DFT results

Task: estimate the r²SCAN result for Co9Si (R-3m).
Answer: gain of a non-collinear order over the lowest collinear one 0.0 meV per magnetic atom, gain of a non-collinear order with the crystal held 0.0 meV per magnetic atom, gain of a non-coplanar order over the lowest flat or collinear one 0.0 meV per magnetic atom, gain of the lowest order found, collinear or not, over the try's own 0.0 meV per magnetic atom, net moment per magnetic atom with spins free to turn 1.81 μB and magnetisation with spins free to turn 1.74 T